When CdAs2 (P41212) is calculated with HSE06, the net moment is 0.00 μB per atom.